Calculated properties

MACE-MPA-0 (machine-learned potential) predicts that Al3SbAs2 (Cmcm) has a conventional cell volume of 480.4 Å³, a number of atoms in the cell of 24 and a volume per atom of 20.02 Å³.

r2SCAN predicts that Sm₃AgSiSe₃S₄ (P6₃, No. 173) has a cell volume V (24 atoms) of 547.2 Å³.

r2SCAN+SOC predicts that YPt2Al (P63/mmc) has a unit cell volume (Z = 2) of 148.5 Å³.

PBE predicts that Lu₃Fe₆Ni₂Tl (P6₃/mmc, No. 194) has a conventional cell volume of 377.3 Å³ and a number of formula units Z of 2.